Computed values

We ran r²SCAN on monoclinic Al2Ga5InAs8 in C2, no. 5 and found that its conventional cell volume is 750.3 Å³ and its number of formula units Z is 2.
We ran r²SCAN on orthorhombic Lu2Sr2O5 in Pbam, no. 55 and found that its unit-cell volume is 538.9 Å³ and its number of formula units Z is 4.
We ran DFT-LDA on rhombohedral LaAsO3 in R3m, no. 160 (remark: doubtful: it relaxed to a cell whose proportions differ from the given one's by over 8%) and found that its unit-cell volume (hexagonal axes) is 283.4 Å³ and its number of formula units Z is 3.
When monoclinic WTaU2N6 in C2/m, no. 12 is calculated with r²SCAN, the unit cell volume (Z = 2) is 236.8 Å³.
We ran r²SCAN on orthorhombic Cu6Ni6AgCo2 in Fmm2, no. 42 and found that its cell volume (Z = 4) is 683.4 Å³ and its volume per atom is 11.39 Å³.
We ran r2SCAN+rVV10 on trigonal PtPdIr in P-3m1, no. 164 and found that its cell volume is 87.66 Å³ and its number of atoms in the cell is 6.
We ran HSE on orthorhombic PtW5 in Cmmm, no. 65 and found that its unit cell volume is 188.8 Å³, its number of formula units Z is 2 and its volume per atom is 15.73 Å³.
When orthorhombic Al3N2P in Imm2, no. 44 is calculated with GGA-PBE, the volume of the unit cell is 159.9 Å³ and the number of atoms in the cell is 12.
When tetragonal SnCd2SrSi in I4mm, no. 107 is calculated with HSE, the unit cell volume is 255.8 Å³, the number of formula units Z is 2 and the volume per atom is 25.58 Å³.
We ran r2SCAN+rVV10 on monoclinic RuSb4 in P2_1/c, no. 14 and found that its unit-cell volume is 250.3 Å³, its number of formula units Z is 2 and its volume per atom is 25.03 Å³.
We ran r²SCAN on monoclinic Sn2Si2SO7 in Cm, no. 8 and found that its unit cell volume is 306.2 Å³, its number of atoms in the cell is 24 and its volume per atom is 12.76 Å³.
We ran PBE+U on monoclinic NiFeCs6O5 in Cm, no. 8 and found that its volume of the unit cell is 694.7 Å³ and its number of atoms in the cell is 26.
When La2Zr3Sn4 in P21/c is calculated with r²SCAN, the conventional cell volume is 476.6 Å³, the number of atoms in the cell is 18 and the volume per atom is 26.48 Å³.
When orthorhombic ZnBa2S3 in Pnma, no. 62 is calculated with r²SCAN, the unit-cell volume (Z = 4) is 645.6 Å³.
When orthorhombic ordered Zr0.5Ti0.5Si0.25Ge0.75Te in Fmm2, no. 42 is calculated with GGA-PBEsol, the unit-cell volume is 952.5 Å³ and the number of atoms in the cell is 48.
When Na3Fe4CrO9 in C2/c is calculated with r2SCAN+rVV10, the conventional cell volume is 829.6 Å³, the number of formula units Z is 4 and the volume per atom is 12.20 Å³.
When orthorhombic MnCrSc in Amm2, no. 38 is calculated with GGA-PBEsol, the cell volume (Z = 8) is 331.9 Å³.
We ran r²SCAN on tetragonal Hg4CdS5 in I-4, no. 82 and found that its cell volume is 520.4 Å³, its number of formula units Z is 2 and its volume per atom is 26.02 Å³.
When AuGaPAs in R3m is calculated with GGA-PBE, the unit cell volume (hexagonal axes, 12 atoms) is 271.1 Å³.
We ran GGA-PBE on D022 Pd3Ta and found that its unit-cell volume is 124.5 Å³ and its number of formula units Z is 2.
We ran GGA-PBEsol on Ga2BN2P in Imm2 and found that its unit cell volume (12 atoms) is 138.6 Å³.
When hexagonal HfNbS4 in P-6m2, no. 187 is calculated with rVV10, the cell volume is 127.7 Å³ and the number of formula units Z is 1.
When orthorhombic RhPrC2 in Amm2, no. 38 is calculated with r²SCAN, the conventional cell volume (8 atoms) is 117.5 Å³ and the volume per atom is 14.69 Å³.
We ran GGA-PBE on hexagonal MnScSi in P-62m, no. 189 and found that its unit cell volume is 140.8 Å³ and its number of atoms in the cell is 9.
When hexagonal AuTa4C2As in P-6m2, no. 187 is calculated with PET-MAD-S 1.6 (machine-learned potential), the conventional cell volume is 115.9 Å³ and the number of formula units Z is 1.
We ran GGA-PBE on tetragonal BeCu2 in I4/mcm, no. 140 and found that its volume of the conventional unit cell is 126.6 Å³ and its number of formula units Z is 4.
We ran PET-MAD-S 1.6 (machine-learned potential) on tetragonal ordered GaP0.25As0.5Sb0.25 in P-4m2, no. 115 and found that its cell volume (8 atoms) is 188.4 Å³ and its volume per atom is 23.55 Å³.
When tetragonal AuPt4La2As3 in P-4m2, no. 115 is calculated with r²SCAN, the unit-cell volume (Z = 1) is 201.5 Å³ and the volume per atom is 20.15 Å³.
When orthorhombic BaCsI3 in Pnma, no. 62 is calculated with MACE-MPA-0 (machine-learned potential), the volume of the unit cell is 1049 Å³ and the number of atoms in the cell is 20.
We ran r²SCAN on orthorhombic Mo4Nb3Li3B20 in Imm2, no. 44 and found that its cell volume is 518.4 Å³ and its number of formula units Z is 2.
When trigonal ordered In0.5Al0.5N in P3m1, no. 156 is calculated with revPBE, the conventional cell volume (4 atoms) is 54.34 Å³.
When orthorhombic TiCs2S3 in Cmcm, no. 63 is calculated with r2SCAN+rVV10, the unit-cell volume (24 atoms) is 735.1 Å³.